First-principles data

bcc selenium hexafluoride (Im3̄m, cubic) by diffusion Monte Carlo on cohesion (with LDA's fixed nodes) => DMC atomization energy per atom 2.81 eV per atom